Simulation summary

Calculations on KMgAs (P4/nmm) (at 300 K) with r²SCAN+rVV10 yield a frequency below which heat is carried in 100 nm grains (50%) of 79 cm-1 and a frequency below which heat is carried in 100 nm grains (90%) of 221 cm-1.

Calculations on KTe2Y (R-3m) (300 K) with r²SCAN+rVV10 yield a frequency below which heat is carried in 100 nm grains (50%) of 61 cm-1 and a frequency below which heat is carried in 100 nm grains (90%) of 118 cm-1.

Calculations on La2OSe2 (Pnma) (at 600 K) with r²SCAN+rVV10 yield a frequency below which heat is carried in 100 nm grains (50%) of 48 cm-1 and a frequency below which heat is carried in 100 nm grains (90%) of 146 cm-1.

Calculations on Ba2Fe3O8Y (P4/mmm) (600 K) with r²SCAN+U yield a frequency below which heat is carried in 100 nm grains (50%) of 95 cm-1 and a frequency below which heat is carried in 100 nm grains (90%) of 372 cm-1.

With r2SCAN, we obtain for sodium silicide (C2/c) (300 K) a frequency below which heat is carried in 100 nm grains (50%) of 42 cm-1 and a frequency below which heat is carried in 100 nm grains (90%) of 137 cm-1.

Calculations on NaTmGeO4 (Pnma) (at 600 K) with r2SCAN yield a frequency below which heat is carried in 100 nm grains (50%) of 65 cm-1 and a frequency below which heat is carried in 100 nm grains (90%) of 203 cm-1.

With r2SCAN, we obtain for wurtzstannite Cu2GeMnSe4 (300 K) a frequency below which heat is carried in 100 nm grains (50%) of 39 cm-1 and a frequency below which heat is carried in 100 nm grains (90%) of 102 cm-1.

Calculations on Ba2GaS5Sc (Cmc2_1) (600 K) with r²SCAN+rVV10 yield a frequency below which heat is carried in 100 nm grains (50%) of 52 cm-1 and a frequency below which heat is carried in 100 nm grains (90%) of 161 cm-1.

With r²SCAN+rVV10, we obtain for Ba3P3Sn (P2_1/c) (300 K) a frequency below which heat is carried in 100 nm grains (50%) of 31 cm-1 and a frequency below which heat is carried in 100 nm grains (90%) of 104 cm-1.

Calculations on HP-VPP (600 K) with r²SCAN+U yield a frequency below which heat is carried in 100 nm grains (50%) of 81 cm-1 and a frequency below which heat is carried in 100 nm grains (90%) of 618 cm-1.

With r2SCAN, we obtain for rubidium metaarsenite (Pbcm) (300 K) a frequency below which heat is carried in 100 nm grains (50%) of 55 cm-1 and a frequency below which heat is carried in 100 nm grains (90%) of 477 cm-1.

With r²SCAN+U, we obtain for Bi2MnO8Ru (Cmmm) (600 K) a frequency below which heat is carried in 100 nm grains (50%) of 81 cm-1 and a frequency below which heat is carried in 100 nm grains (90%) of 235 cm-1.

Calculations on Zn2Sn2Sb3P (C2) (at 300 K) with r²SCAN+rVV10 yield a frequency below which heat is carried in 100 nm grains (50%) of 50 cm-1 and a frequency below which heat is carried in 100 nm grains (90%) of 102 cm-1.

Calculations on BaY2F8 (C2/m) (at 600 K) with r2SCAN yield a frequency below which heat is carried in 100 nm grains (50%) of 72 cm-1 and a frequency below which heat is carried in 100 nm grains (90%) of 280 cm-1.

With r2SCAN, we obtain for CoP3Si3 (P2_1) (600 K) a frequency below which heat is carried in 100 nm grains (50%) of 120 cm-1 and a frequency below which heat is carried in 100 nm grains (90%) of 209 cm-1.

With r2SCAN, we obtain for B2MgO6Zr (R-3) (600 K) a frequency below which heat is carried in 100 nm grains (50%) of 116 cm-1 and a frequency below which heat is carried in 100 nm grains (90%) of 363 cm-1.

With r²SCAN+U, we obtain for MoO5Y2 (Pnma) (300 K) a frequency below which heat is carried in 100 nm grains (50%) of 97 cm-1 and a frequency below which heat is carried in 100 nm grains (90%) of 226 cm-1.

With r2SCAN, we obtain for AuBa2O4Sc (P4/mmm) (300 K) a frequency below which heat is carried in 100 nm grains (50%) of 100 cm-1 and a frequency below which heat is carried in 100 nm grains (90%) of 356 cm-1.

With r²SCAN+rVV10, we obtain for Br2NbSe2 (C2/m) (600 K) a frequency below which heat is carried in 100 nm grains (50%) of 41 cm-1 and a frequency below which heat is carried in 100 nm grains (90%) of 79 cm-1.

With r2SCAN, we obtain for paralstonite barium calcium carbonate (300 K) a frequency below which heat is carried in 100 nm grains (50%) of 53 cm-1 and a frequency below which heat is carried in 100 nm grains (90%) of 164 cm-1.

With r²SCAN+rVV10, we obtain for BaSr5S6 (C2/m) (at 600 K) a frequency below which heat is carried in 100 nm grains (50%) of 64 cm-1 and a frequency below which heat is carried in 100 nm grains (90%) of 138 cm-1.

Calculations on AlO6ScW (P-31c) (600 K) with r2SCAN yield a frequency below which heat is carried in 100 nm grains (50%) of 81 cm-1 and a frequency below which heat is carried in 100 nm grains (90%) of 264 cm-1.

Calculations on CrIn3O6 (R-3) (300 K) with r²SCAN+U yield a frequency below which heat is carried in 100 nm grains (50%) of 79 cm-1 and a frequency below which heat is carried in 100 nm grains (90%) of 167 cm-1.

With r2SCAN, we obtain for AgCs2F6Na (Fm-3m) (300 K) a frequency below which heat is carried in 100 nm grains (50%) of 42 cm-1 and a frequency below which heat is carried in 100 nm grains (90%) of 98 cm-1.